First-principles data

crystal	space group	functional	result
orthorhombic lanthanum manganese sulfide (La$_{3}$MnS$_{6}$)	Cmc2$_{1}$	r2SCAN+rVV10	E$_{hull}$ 96 meV/atom; cohesive energy E$_{c}$ 5.51 eV per atom; N(E$_{F}$) 0.23 per eV per atom; unrenormalised electronic heat capacity coefficient 5.5 mJ/(mol K²); volumetric mass density 4.25 g/cc
orthorhombic Zr$_{3}$PdPt$_{2}$ZnGa$_{2}$	Amm2	r2SCAN meta-GGA	E$_{hull}$ 0.0 meV/atom; cohesive energy E$_{c}$ 5.35 eV per atom; N(E$_{F}$) 0.32 per eV per atom; unrenormalised electronic heat capacity coefficient 6.84 mJ/(mol K²); volumetric mass density 10.32 g/cc; ΔH$_{f}$ (incl. SOC) -0.940 eV per atom
Sr2NiZn2As3	P63/mmc	r2SCAN meta-GGA	E$_{hull}$ 42 meV/atom; cohesive energy E$_{c}$ 3.30 eV per atom; N(E$_{F}$) 0.31 per eV per atom; unrenormalised electronic heat capacity coefficient 5.92 mJ/(mol K²); volumetric mass density 5.57 g/cc
monoclinic Mg$_{4}$Ag$_{5}$Ga$_{2}$ intermetallic	P2/m	r2SCAN meta-GGA	E$_{hull}$ 50 meV/atom; cohesive energy E$_{c}$ 2.56 eV per atom; N(E$_{F}$) 0.26 per eV per atom; unrenormalised electronic heat capacity coefficient 6.8 mJ/(mol K²); volumetric mass density 6.45 g/cc
tetragonal Y$_{2}$PdAu$_{3}$Ga$_{4}$ intermetallic	P$\bar{4}$m2	r2SCAN meta-GGA	E$_{hull}$ 23 meV/atom; cohesive energy E$_{c}$ 4.11 eV per atom; N(E$_{F}$) 0.46 per eV per atom; unrenormalised electronic heat capacity coefficient 10.9 mJ/(mol K²); volumetric mass density 9.97 g/cc; ΔH$_{f}$ (incl. SOC) -0.742 eV per atom
tetragonal Sr$_{2}$NiGa$_{7}$ intermetallic	P$\bar{4}$m2	r2SCAN meta-GGA	E$_{hull}$ 68 meV/atom; cohesive energy E$_{c}$ 3.26 eV per atom; N(E$_{F}$) 0.36 per eV per atom; unrenormalised electronic heat capacity coefficient 8.5 mJ/(mol K²); volumetric mass density 6.02 g/cc
Pt11Al5	P2/m	r2SCAN meta-GGA	E$_{hull}$ 6 meV/atom; cohesive energy E$_{c}$ 5.88 eV per atom; N(E$_{F}$) 0.35 per eV per atom; unrenormalised electronic heat capacity coefficient 13.1 mJ/(mol K²); volumetric mass density 16.17 g/cc; ΔH$_{f}$ (incl. SOC) -0.826 eV per atom
monoclinic yttrium aluminum silicide (Y$_{4}$Al$_{5}$Si$_{2}$)	P2/m	r2SCAN meta-GGA	E$_{hull}$ 105 meV/atom; cohesive energy E$_{c}$ 4.54 eV per atom; N(E$_{F}$) 0.46 per eV per atom; unrenormalised electronic heat capacity coefficient 12.0 mJ/(mol K²); volumetric mass density 3.82 g/cc
orthorhombic iron chromium fluoride (FeCr$_{4}$F$_{12}$)	Immm	r2SCAN+U	E$_{hull}$ 96 meV/atom; N(E$_{F}$) 0.20 per eV per atom; unrenormalised electronic heat capacity coefficient 8.0 mJ/(mol K²); volumetric mass density 3.65 g/cc
tetragonal YSc$_{12}$In$_{3}$ intermetallic	P4/mmm	r2SCAN meta-GGA	E$_{hull}$ 54 meV/atom; cohesive energy E$_{c}$ 3.96 eV per atom; N(E$_{F}$) 0.75 per eV per atom; unrenormalised electronic heat capacity coefficient 28.5 mJ/(mol K²); volumetric mass density 4.18 g/cc
orthorhombic Y$_{3}$Pt$_{4}$In$_{4}$ intermetallic	Immm	r2SCAN meta-GGA	E$_{hull}$ 60 meV/atom; cohesive energy E$_{c}$ 5.05 eV per atom; N(E$_{F}$) 0.52 per eV per atom; unrenormalised electronic heat capacity coefficient 13.6 mJ/(mol K²); volumetric mass density 10.48 g/cc; ΔH$_{f}$ (incl. SOC) -0.967 eV per atom
Ba3CrSb2O9	P-3m1	r2SCAN+U	E$_{hull}$ 40 meV/atom; N(E$_{F}$) 0.08 per eV per atom; unrenormalised electronic heat capacity coefficient 2.7 mJ/(mol K²); volumetric mass density 6.83 g/cc; ΔH$_{f}$ (incl. SOC) -2.454 eV per atom
orthorhombic Pd$_{3}$Pt$_{2}$Cu$_{3}$ intermetallic	Immm	r2SCAN meta-GGA	E$_{hull}$ 26 meV/atom; cohesive energy E$_{c}$ 4.52 eV per atom; N(E$_{F}$) 0.70 per eV per atom; unrenormalised electronic heat capacity coefficient 13.20 mJ/(mol K²); volumetric mass density 13.49 g/cc; ΔH$_{f}$ (incl. SOC) -0.100 eV per atom
cubic TiRhCuGa intermetallic	F$\bar{4}$3m	r2SCAN meta-GGA	E$_{hull}$ 60 meV/atom; cohesive energy E$_{c}$ 4.77 eV per atom; N(E$_{F}$) 0.75 per eV per atom; unrenormalised electronic heat capacity coefficient 7.04 mJ/(mol K²); volumetric mass density 8.55 g/cc
trigonal rubidium copper zinc fluoride (Rb$_{3}$Cu$_{2}$ZnF$_{9}$)	P$\bar{3}$m1	r2SCAN meta-GGA	E$_{hull}$ 32 meV/atom; cohesive energy E$_{c}$ 3.79 eV per atom; N(E$_{F}$) 0.10 per eV per atom; unrenormalised electronic heat capacity coefficient 3.6 mJ/(mol K²); volumetric mass density 5.03 g/cc
tetragonal CoPd$_{2}$Pt intermetallic	P4/mmm	r2SCAN meta-GGA	E$_{hull}$ 58 meV/atom; cohesive energy E$_{c}$ 4.68 eV per atom; N(E$_{F}$) 0.90 per eV per atom; unrenormalised electronic heat capacity coefficient 8.44 mJ/(mol K²); volumetric mass density 13.74 g/cc; ΔH$_{f}$ (incl. SOC) -0.020 eV per atom